DFT results

Calculations on NdTeF (P4/nmm) with r²SCAN (remark: 4f levels left out) yield an E$_{hull}$ of 46 meV atom⁻¹, a ρ$_{calc}$ of 7.17 g/cc and a formation enthalpy with spin-orbit coupling of -2.885 eV atom⁻¹.
Calculations on C$_{3}$H$_{2}$N$_{6}$O$_{2}$ (P2$_{1}$2$_{1}$2$_{1}$, no. 19) with r2SCAN+rVV10 yield an E$_{hull}$ of 635 meV atom⁻¹, a cohesive energy (E$_{coh}$) of 4.61 eV atom⁻¹ and a ρ$_{calc}$ of 1.83 g/cc.